Calculated properties

Q: What does PET-OMat-S (machine-learned potential) give for InNiO<sub>3</sub> [P4mm] (remark: not the ground state)?
A: The unit-cell volume is 60.36 Å³ and the number of formula units Z is 1.

Q: What does PBE+U give for TlMnVF6 [P321]?
A: The unit cell volume is 411.2 Å³ and the number of atoms in the cell is 27.

Q: What does MACE-MPA-0 (machine-learned potential) give for Cs<sub>2</sub>Mg<sub>3</sub>N<sub>2</sub>Se [P6/mmm]?
A: The cell volume V (8 atoms) is 273.1 Å³.

Q: What does PBE+D3(BJ) give for NbMoSe4 [P-6m2]?
A: The volume of the unit cell is 122.3 Å³ and the number of atoms in the cell is 6.